Crystal	Symmetry	System	Method	Remark	Result	measured
CuAl3P2Se2	P-4m2	P vacancy	HSE06	further charges may be stable	(+/−) CTL above the VBM 0.89 eV; (+/−) CTL below the CBM 1.01 eV	-
B20 OsSi	-	-	HSE06, corrected for spin-orbit coupling	-	computed band gap E_g 0.77 eV	band gap = 0.34 eV (cubic FeSi type, 300 K)
ZnS(001)/PdIn interface	-	-	r2SCAN with HSE06 band edges	this method failed a lab check: a barrier's change between two contacts on one III–V crystal; this method failed a lab check: a barrier's change between two nitrides or other such compounds on Si or Ge	φ_Bn 1.48 eV; φ_Bp 1.88 eV	-
C6H5Cl3KNO5Ru	P-1	-	r2SCAN+rVV10	-	electron effective mass at 15° from the a axis 44 m₀	-
orthorhombic C2Cr3	-	300 K	r²SCAN	-	3rd-order/2nd-order force ratio in percent for thermal displacements with classical statistics 14; four-phonon share of heat-carrying phonon scattering in per cent 2; Wigner coherence term as a percentage of total κ_L 3	-
S2SbSe3Sn6	No. 12	-	r2SCAN+rVV10	-	reflectivity (450 nm) 64 %; reflectivity (550 nm) 63 %; reflectivity (633 nm) 59 %; reflectivity (650 nm) 58 %	-
NaSmTe2	No. 166	positive charge carriers (holes)	r2SCAN+SOC	The undoped crystal's own electrons and holes change the coefficient by 10 μV/K or more up to 10¹⁸ per cm³ at 900 K, and the second set's often at heavier doping and lower temperature too. Those values hang on the gap, and on giving electrons and holes the same relaxation time. r2SCAN usually makes a gap too narrow. In the DFT code and without spin-orbit coupling, HSE06 gives these bands a gap of 1.72 eV	Seebeck coefficient at 900 K and a carrier concentration of 1e+18 cm⁻³ 597 μV K⁻¹; Seebeck coefficient at 900 K and a carrier concentration of 1e+19 cm⁻³ 423 μV K⁻¹; Seebeck coefficient at 900 K and a carrier concentration of 1e+20 cm⁻³ 237 μV K⁻¹; Seebeck coefficient at 900 K and a carrier concentration of 1e+21 cm⁻³ 80 μV K⁻¹	-
B1 InN	-	Br substituting for N (Br_N), 1 out of 16	PBEsol	-	density of states N(E) averaged over approximately E_F ± 0.4 eV 0.086 states/eV per atom	-
Er5Pt3	No. 193	-	r²SCAN	-	Re ε_r at 633 nm wavelength -3.6; imaginary part of the dielectric constant at a wavelength of 633 nm 20	-
F12MnMo2	No. 2	-	r2SCAN+U+rVV10	-	electric field gradient V_zz at Mn -1.25 ×10²¹ V/m²; EFG asymmetry parameter η at the Mn site 0.25; Mn quadrupolar coupling constant C_Q (absolute value) 9.94 MHz; highest Mn NQR frequency 2.94 MHz; electric field gradient V_zz at Mo 13.1 ×10²¹ V/m²; EFG asymmetry parameter η at the Mo site 0.36	-
Hf4N3	No. 160	(10-11) surface plane	r²SCAN	-	E_surf 2.03 J m-2	-
Mg4Pd3Pt	No. 166	-	r²SCAN	-	free-carrier plasma energy without interband screening 6.50 eV; minimum principal-axis bare plasma energy ħω_p,min 6.43 eV; ħω of the lowest plasmon 15.07 eV; quasi-static Q_LSPR (−ε_1/ε_2) at 633 nm 1.1; solar absorptivity of the opaque material 25 %; visible light transmission (VLT) through a 10 nm film 38 %	-
CdPbRb2	No. 63	-	PBEsol	-	bulk modulus 12 GPa	-
olivine-type Ca2S4Si	-	-	r2SCAN+U, at the ground state's structure	-	estimated energy of the trivalent cerium 5d state below the bottom of the conduction band 1.28 eV	-
Na3PuSc2Se6	No. 12	-	HSE06	-	computed band gap E_g 1.91 eV	-
Ti5NbPd4	P4/mmm	-	r²SCAN	-	PDOS(E_F) of titanium 3d orbitals per eV per atom of Ti 1.22; PDOS(E_F) of niobium 4d orbitals per eV per atom of Nb 0.85; PDOS(E_F) of palladium 4d orbitals per eV per atom of Pd 0.24	-